Calculations on BaMgNi<sub>3</sub>O<sub>8</sub> (space group R-3m, No. 166) with r2SCAN+U yield a cell volume (hexagonal axes, Z = 3) of 532.0 Å³.
With SevenNet-0 (machine-learned potential), we obtain for AlFeMnSb (space group P2<sub>1</sub>, No. 4) a cell volume (8 atoms) of 117.2 Å³ and a volume per atom of 14.65 Å³.
With DFT (r2SCAN), we obtain for PScTeY (space group R3m, No. 160) a unit cell volume (hexagonal axes, Z = 3) of 287.0 Å³ and a volume per atom of 23.92 Å³.
Calculations on AuIn<sub>4</sub>Ni (space group P4/mmm, No. 123) with DFT (PBEsol) yield a volume of the unit cell of 126.7 Å³ and a number of atoms in the cell of 6.
Calculations on λ-MnO<sub>2</sub> with DFT (PBE) yield a unit cell volume of 537.8 Å³, a number of atoms in the cell of 48 and a volume per atom of 11.20 Å³.
Calculations on AgInSTe (space group Cc, No. 9) with r2SCAN+SOC yield a unit cell volume (16 atoms) of 463.2 Å³.
Calculations on AlLuO<sub>3</sub> (space group Imma, No. 74) with hybrid DFT (HSE06) yield a volume of the unit cell of 198.6 Å³ and a number of formula units Z of 4.
With Stillinger-Weber (force field), we obtain for S<sub>2</sub>SeTe<sub>2</sub>Zn<sub>5</sub> (space group I-4m2, No. 119) a unit cell volume of 479.9 Å³ and a number of formula units Z of 2.
With PET-MAD-S 1.6 (machine-learned potential), we obtain for As<sub>2</sub>Ca<sub>3</sub>Lu<sub>3</sub>PS<sub>3</sub> (space group Cm, No. 8) a unit cell volume of 548.9 Å³ and a number of atoms in the cell of 24.
With DFT (r2SCAN), we obtain for delafossite AgO<sub>2</sub>Sc a cell volume (hexagonal axes) of 165.2 Å³, a number of atoms in the cell of 12 and a volume per atom of 13.77 Å³.
Calculations on Ca2CuZn (space group Pmma) with r2SCAN+rVV10 yield a volume of the unit cell (Z = 2) of 195.6 Å³.
With DFT (r2SCAN), we obtain for Hf<sub>2</sub>RhV<sub>3</sub> (space group R-3m, No. 166) a cell volume (hexagonal axes) of 290.0 Å³ and a number of formula units Z of 3.
With PET-OMat-S (machine-learned potential), we obtain for O3-lithium cobalt oxide a conventional cell volume (hexagonal axes, 12 atoms) of 97.60 Å³ and a volume per atom of 8.133 Å³.
Calculations on V3W5 (space group Im-3m) with hybrid DFT (HSE06) yield a cell volume V of 235.3 Å³ and a number of formula units Z of 2.
Calculations on In<sub>3</sub>O<sub>4</sub>V (space group Imm2, No. 44) with PET-OMAD-S (machine-learned potential) yield a volume of the conventional unit cell (16 atoms) of 295.0 Å³.
Calculations on BaSe<sub>3</sub>V (space group Pm-3m, No. 221) with DFT (r2SCAN) yield a cell volume of 125.7 Å³ and a number of formula units Z of 1.
With DFT (r2SCAN), we obtain for C<sub>2</sub>KO<sub>3</sub>Ti<sub>4</sub> (space group P6<sub>3</sub>/mmc, No. 194) a cell volume V (20 atoms) of 218.4 Å³.
Calculations on AlCuTe<sub>2</sub> (space group R3m, No. 160) with DFT (PBE) yield a conventional cell volume (hexagonal axes) of 347.5 Å³ and a number of formula units Z of 3.
Calculations on CuO<sub>6</sub>SbTi<sub>2</sub> (space group P1, No. 1) with r2SCAN+rVV10 yield a volume of the unit cell of 902.4 Å³ and a number of formula units Z of 8.
Calculations on AsIn<sub>2</sub>Sb (space group C2/m, No. 12) with HISS yield a volume of the unit cell of 200.5 Å³ and a number of formula units Z of 2.
Calculations on stannite Ag<sub>2</sub>S<sub>4</sub>SnZn with PET-MAD-S 1.6 (machine-learned potential) yield a cell volume (16 atoms) of 367.0 Å³.
Calculations on La2Y2AlGa3 (space group P-4m2) with DFT (PBEsol) yield a unit-cell volume of 191.6 Å³, a number of formula units Z of 1 and a volume per atom of 23.95 Å³.
With DFT (LDA), we obtain for CMo<sub>2</sub>NTi<sub>2</sub> (space group Imm2, No. 44) a unit cell volume of 144.1 Å³ and a number of formula units Z of 2.
With MACE-MPA-0 (machine-learned potential), we obtain for Ir<sub>2</sub>La<sub>2</sub>Ni (space group Immm, No. 71) a unit cell volume of 212.7 Å³ and a number of atoms in the cell of 10.